DFT results

According to the study of a defect (r2SCAN, against HSE06's band edges), Ti on W's site in Zn3WN4 [Pmn21] has a defect formation energy at mid-gap under the most favorable growth conditions of 2.58 eV and a defect formation energy at mid-gap on the lowest-energy site under the most favorable growth conditions of 2.58 eV. According to r2SCAN with spin–orbit coupling, CB electrons in Cs3VO(CO3)(O2)2 [Cm] (remark: The electrons are so heavy that they may hop rather than move in bands, which the calculation assumes) has a Seebeck coefficient S at T = 900 K and doping concentration 1e+18 cm⁻³ of -763 uV/K, a Seebeck coefficient S at T = 900 K and doping concentration 1e+19 cm⁻³ of -565 uV/K, a Seebeck coefficient S at T = 900 K and doping concentration 1e+20 cm⁻³ of -366 uV/K and a Seebeck coefficient S at T = 900 K and doping concentration 1e+21 cm⁻³ of -160 uV/K. According to r2SCAN+U and HSE06, the manganese aluminum oxide MnAlO3 [P-1] has a highest polar longitudinal optical phonon frequency of 834 cm-1. According to r2SCAN+U, ZnNiTe3O8 [C2] has a calculated minimum direct band gap of 3.61 eV and a bandgap calculated with spin–orbit coupling (SOC) of 3.59 eV. According to WC, AlBiTaNbO8 [P2] (remark: doubtful: the cell and its end members may not have kept one structure) has a mixing enthalpy with respect to P2 Bi2TaNbO8 and P2 Al2TaNbO8 of 85.84 meV per atom. At the MS1 level, CaMgAu2Ga [F222] shows a calculated bandgap energy of 0.00 eV. According to r2SCAN+rVV10 shifted to the HSE06 gap, KAg5Cl8 [P-1] has a calculated absorption onset relative to the band gap of 0.05 eV, an energy at which direct absorption first reaches 10 per micrometre of 0.63 eV and an ideal solar cell efficiency for a 0.5 μm thick absorber with direct absorption only of 16.6 %. At the r2SCAN with spin–orbit coupling level, the calcium tin telluride CaSn4Te5 [Immm] (remark: The undoped crystal's own electrons and holes change the coefficient by 10 μV/K or more up to 10¹⁸ per cm³ at 600 K and up to 10¹⁹ at 900 K, and the second set's often at heavier doping and lower temperature too. Those values hang on the gap, and on giving electrons and holes the same relaxation time. r2SCAN usually makes a gap too narrow. HSE06 gives these bands a gap of 0.40 eV) shows an undoped c-axis Seebeck coefficient at 300 K of 148 uV/K, an undoped c-axis Seebeck coefficient at 600 K of 120 uV/K and an undoped c-axis Seebeck coefficient at 900 K of 81 uV/K. At the r2SCAN level, the palladium gold germanide Pd8AuGe2 [Immm] shows a small-sphere absorption in water over the 400–700 nm range of 19 μm²/μm³ and a small-sphere absorption in water over the 700–1350 nm range of 4.3 μm²/μm³. According to r2SCAN+rVV10 shifted to the HSE06 gap, the cesium lithium lead chloride CsLiPbCl4 [P2_1/m] has a refractive index nb at 589 nm of 1.85, a principal refractive index at 589 nm (axis close to the bc-plane normal) of 1.88 and a RI at 589 nm (8° from the c axis) of 1.93. At the HSE06 level, Rh2Ir4In7Sn intermetallic [Pm] shows a calculated bandgap energy of 0.00 eV. At the r2SCAN+rVV10 level, a eulytine-type Bi4Ge3O12(100)/TiO2(112) [I4_1/amd] stack shows an interface separation energy of 0.917 J/m2, a shortest interatomic distance across the interface of 1.75 Å and an interfacial dipole shift of -0.434 eV. According to r2SCAN+rVV10, RbCuSbCl5 [C2/c] has a magnitude of the Cu quadrupole coupling constant of 3.81 MHz, a highest zero-field quadrupole resonance frequency of the Cu nuclei of 1.96 MHz, an electric field gradient Vzz at Sb of 7.58 ×10²¹ V/m², an EFG asymmetry parameter η at the Sb site of 0.24, a magnitude of the Sb quadrupole coupling constant of 99.5 MHz and a highest zero-field quadrupole resonance frequency of the Sb nuclei of 29.5 MHz. According to r2SCAN0, Hg3AsS4Br [P6_3mc] has a calculated minimum direct band gap of 3.53 eV. According to WC, Pb6S2SeTe3 [C2/m] (-0.75% biaxial strain in the (001) plane) has a strain energy per atom of 0.775 meV per atom and a mean biaxial stress (tension positive) of -0.541 GPa. According to r2SCAN, Sc4Hf2Zr intermetallic [Immm] has a number of electrons in occupied 3d states per Sc atom of 1.8, a scandium 3d band centre (filled states only, Fermi level at zero) of -0.93 eV, a number of electrons in occupied 5d states per Hf atom of 3.2, a hafnium 5d band centre (filled states only, Fermi level at zero) of -1.27 eV, a number of electrons in occupied 4d states per Zr atom of 3.0 and a zirconium 4d band centre (filled states only, Fermi level at zero) of -1.44 eV.